DFT results

Task: estimate the r²SCAN result for Pd<sub>2</sub>ScSi<sub>2</sub> [I4/mmm, #139].
Answer: net magnetization 0.00 μ_B/atom

Q: What does r²SCAN+rVV10 give for Mn2SbI [P4mm]?
A: The net magnetization is 0.00 μ_B/atom.

Q: What does r²SCAN+rVV10 give for Ta<sub>2</sub>SnBa<sub>3</sub>O<sub>9</sub> [P6<sub>3</sub>/m, #176]?
A: The net magnetization is 0.00 μ_B/atom.

Q: What does r²SCAN give for ScCl<sub>3</sub>O<sub>6</sub> [R32, #155]?
A: The net magnetization is 0.00 μ_B/atom.